| Formula | Space group | System | Theory | Remark | Result |
|---|---|---|---|---|---|
| MgCu2-type YbNi2 | - | - | r2SCAN | - | nearest neighbours (Ni–Ni) 2.49 Å; nearest neighbours (Yb–Ni) 2.92 Å |
| SrAu9Al3 | C2/m | - | r2SCAN | - | mean Bader basin volume (Sr) 17.1 Å³; mean Bader basin volume (Au) 22.3 Å³; mean Bader basin volume (Al) 6.8 Å³ |
| NpAu2Si2 (101) surface | I4/mmm | outermost layer half a layer of Np, subsurface Au | r2SCAN | - | moment within spheres of topmost atoms (Np) 3.82 μB |
| C | Fd-3m | As on C's site next to O on C's site | HSE06 | As_C–O_C(-1) is lower with its parts further apart; shallow levels aren't counted | lowest stable charge -1 e |
| Sr7Al4Sn9 | Fmm2 | - | r2SCAN | - | states at the Fermi level per eV per atom of its element (Sr 4d) 0.40; states at the Fermi level per eV per atom of its element (Al 3p) 0.20; states at the Fermi level per eV per atom of its element (Sn 5s) 0.050; states at the Fermi level per eV per atom of its element (Sn 5p) 0.26 |
| RbYSiO4 | P21/m | - | r2SCAN | - | energy above hull 29 meV/atom; cohesive energy 6.12 eV/atom; density 3.93 g/cm³ |
| Mg(VO)2(PO4)2 | C2 | - | r2SCAN+U | - | electron density of states mass 9.4 m_e; effective density of conduction states at 300 K 7.3e+20 per cm³; distance to the next conduction band of its spin 0.00 eV; distance to the conduction bottom of the other spin 0.71 eV; hole mass 5.9 m_e; hole density of states mass 3.7 m_e |
| calcium ferrite-type SrIn2O4 | - | - | r2SCAN | - | thermal expansion at 300 K (a) 12.2 ppm/K; thermal expansion at 300 K (b) 8.1 ppm/K; thermal expansion at 300 K (c) 7.5 ppm/K |
| KB2C4N2 | P-6m2 | - | r2SCAN | - | volume 17 Å³ per atom |
| Ca2ZnGa6 | C2/m | - | PBEsol | without LO-TO splitting | highest zone-center phonon 219 cm⁻¹ |
| Tl2Ni2NpS4 | C2/m | - | r2SCAN | - | magnetic moment 0.0 μB per atom |
| P4/nmm LiOH(001) on F-43m LiZnN(100) | - | - | r2SCAN+rVV10 | - | work of separation 1.66 J/m²; shortest distance across 1.02 Å; interface dipole -2.29 eV |
| C13H9N3O6S4 | P-1 | - | r2SCAN+rVV10 | - | electron effective mass 22.00 electron masses |
| zircon-type TmVO4 | - | electrons in the conduction band | r2SCAN+SOC | - | Seebeck coefficient at 600 K (doping 1e+18 per cm³) -609 μV/K; Seebeck coefficient at 600 K (doping 1e+19 per cm³) -411 μV/K; Seebeck coefficient at 600 K (doping 1e+20 per cm³) -220 μV/K; Seebeck coefficient at 600 K (doping 1e+21 per cm³) -74 μV/K |
| InGeTe | R-3m | - | r2SCAN+rVV10 | - | magnetic moment 0.0 μB per atom |
| K2NaGaSb2 | Ibam | - | r2SCAN+rVV10 | - | nearest neighbours (Ga–Sb) 2.75 Å; nearest neighbours (Na–Sb) 3.12 Å; nearest neighbours (K–Sb) 3.47 Å |
| Sc6AsSe3S2 | C2/m | - | r2SCAN | - | shear modulus 54.1 GPa; Young's modulus 136 GPa; Poisson ratio 0.25; density 4.58 g/cm³; hydrostatic bulk modulus 92.3 GPa; universal anisotropy index 0.94 |
| Ca7Mg2N6 | C2/m | - | r2SCAN | - | mean phonon frequency (Ca) 211 cm-1; mean phonon frequency (Mg) 317 cm-1; mean phonon frequency (N) 378 cm-1 |
| TaSe2 | R-3m | - | optB88-vdW | without LO-TO splitting | highest zone-center phonon 256 cm⁻¹ |
| CuAlTeSe | I212121 | - | r2SCAN | - | electron mass (along c) 0.19 m_e; electron mass (along b) 0.19 m_e; electron mass (along a) 0.20 m_e |
| MgZrPd2 | P4/mmm | neutral palladium-on-magnesium antisite (Pd_{Mg}), supercell size: 32 atoms | r2SCAN | - | density of states within about 0.4 eV of the Fermi level 0.645 states/eV per atom |
| chalcopyrite MgSiP2 | - | phosphorus self-interstitial (P_{i}) | r2SCAN with HSE06 band edges | - | zero phonon line (hole capture at charge 0) 1.01 eV; relaxation energy (hole capture at charge 0) 0.63 eV |
| Mn4O7F | Pc | - | r2SCAN+U | - | mean Bader charge (Mn) 2.01 e; mean Bader charge (O) -1.04 e; mean Bader charge (F) -0.73 e |
| SrGeS2 | Pmc21 | - | r2SCAN | - | formation energy -1.4 eV per atom |
| PdPtCu2 | Fm-3m | - | r2SCAN | - | reflectance (450 nm) 57 %; reflectance (550 nm) 62 %; reflectance (633 nm) 64 %; reflectance (650 nm) 64 % |
| Ba4LaTiNb3O15 | P3m1 | - | r2SCAN | - | mean Bader basin volume (Ba) 20.8 Å³; mean Bader basin volume (La) 19.5 Å³; mean Bader basin volume (Ti) 7.1 Å³; mean Bader basin volume (Nb) 9.0 Å³; mean Bader basin volume (O) 12.8 Å³ |
| Mn3FeRuW3O16 | C2 | - | r2SCAN+U | the magnetic order is undecided | magnetic moment 0.7 μB per atom |
| zinc-blende GaAs | F-43m | p-type transport | r2SCAN+SOC | The undoped crystal's own electrons and holes change the coefficient by 10 μV/K or more up to 10¹⁸ per cm³ at 900 K, and the second set's often at heavier doping and lower temperature too. Those values hang on the gap, and on giving electrons and holes the same relaxation time. r2SCAN usually makes a gap too narrow. HSE06 gives these bands a gap of 1.26 eV | Seebeck coefficient at 300 K (doping 1e+18 per cm³) 433 μV/K; Seebeck coefficient at 300 K (doping 1e+19 per cm³) 243 μV/K; Seebeck coefficient at 300 K (doping 1e+20 per cm³) 99 μV/K; Seebeck coefficient at 300 K (doping 1e+21 per cm³) 38 μV/K |
| Sr2AuSb | Amm2 | - | PET-OMAD-S (machine-learned potential) | - | bulk modulus 41 GPa |
| Ba2BiCoO6 | I4/mmm | - | r2SCAN+U | - | energy above hull 15 meV/atom; density 7.50 g/cm³; formation energy with spin-orbit coupling -1.959 eV/atom |
| NiBi2F8 | - | sheet | HISS | - | computed widest gap near the Fermi level 6.120 eV; computed gap between filled and empty levels 6.120 eV; largest spin moment on one atom 1.812 μB |
| LiIn3Sb2Te2 | P-4m2 | - | PET-MAD-S 1.6 (machine-learned potential) | - | volume 34 Å³ per atom |